Simulation summary

crystal	space group	case	theory	remark	result
Hf₄AlC₂O	P6̄m2, #187	-	r2SCAN	-	CIELAB lightness L* 77; a* coordinate in CIELAB color space 2; CIELAB b* 8; C*ab 9
PtTeSe₄	C2/m, #12	tellurium-site aluminum (AlTe)	r2SCAN+rVV10 with HSE06 band edges	Its formation energy is below zero at every Fermi level, so either the crystal takes up this defect in bulk, or a competing phase that would limit it isn't listed	acceptor ionization energy (−1/0) 0.01 eV; (−1/0) acceptor level below the conduction band 0.42 eV